r2SCAN+rVV10 gives SnBa2 (Pnma, No. 62) a cell volume of 518.8 Å³ and a number of formula units Z of 4. PET-OMAD-S (machine-learned potential) gives hcp Sc a unit cell volume of 47.26 Å³ and a number of atoms in the cell of 2. HISS predicts that NiW2 (I4/mcm, No. 140) has a unit cell volume (12 atoms) of 165.5 Å³. r2SCAN+U gives Li2VO3 (C2/m) a unit cell volume of 205.2 Å³, a number of atoms in the cell of 24 and a volume per atom of 8.550 Å³. DFT (r2SCAN) gives Cu9AcLi2 (P4/mbm, No. 127) a unit cell volume of 348.5 Å³ and a number of formula units Z of 2. SevenNet-0 (machine-learned potential) predicts that AuPtO2 (P2/m, No. 10) has a unit cell volume (Z = 2) of 116.9 Å³. DFT (r2SCAN) gives LaThRu6B4 (P6/mmm) a unit cell volume of 162.3 Å³ and a number of atoms in the cell of 12. PET-OMat-S (machine-learned potential) gives L12 Pt3Ti (Pm-3m, No. 221) a conventional cell volume (4 atoms) of 61.40 Å³ and a volume per atom of 15.35 Å³. r2SCAN+U gives Ni7O8 (P4/mmm) a volume of the unit cell of 141.4 Å³, a number of formula units Z of 1 and a volume per atom of 9.430 Å³. PET-OMAD-S (machine-learned potential) gives GaMgP2C2 (Pmm2, No. 25) a unit-cell volume of 101.3 Å³, a number of formula units Z of 1 and a volume per atom of 16.88 Å³. DFT (r2SCAN) predicts that RuZrSrO6 (P-31c, No. 163) has a unit cell volume (Z = 2) of 260.5 Å³. DFT-LDA predicts that HgPbSSe (P3m1, No. 156) has a unit-cell volume of 119.7 Å³ and a number of atoms in the cell of 4.